First-principles data

PBEsol+DMFT gives orthorhombic TiIn [Pmma, No. 51] an electronic specific heat coefficient Cel/T of 8.182 mJ/(mol K²).
PBEsol+DMFT predicts that cubic Ru5Co3 [Im-3m, No. 229] has an electronic specific heat coefficient Cel/T of 192.96 mJ/(mol K²).